Y2Zn3Si (Pmc21) by r²SCAN -> CIE L* 78, CIELAB a* -1, CIELAB b* 9, C* (CIELAB color) 9
Sb2P5O16 (Pc) by r2SCAN shifted to the HSE06 gap -> refractive index n (λ → ∞) 1.67, high-frequency dielectric constant 2.79, refractive index at 589 nm 1.84, Δn(λ → ∞) 0.110, 589 nm birefringence 0.354, direct absorption onset at α = 1 μm⁻¹ 2.18 eV
Cs₃Ga₇Si₆Sb₄ (F-43m, No. 216) by r2SCAN+rVV10 -> bulk elastic modulus 55 GPa
MoNiPdPt (P4mm) by r²SCAN -> ε2 at 0.5 eV excluding the intraband (Drude) term 82, ε2 at 0.75 eV excluding the intraband (Drude) term 84, ε2 at 1 eV excluding the intraband (Drude) term 78, ε2 at 1.25 eV excluding the intraband (Drude) term 44, ε2 at 1.5 eV excluding the intraband (Drude) term 34, ε2 at 2 eV excluding the intraband (Drude) term 28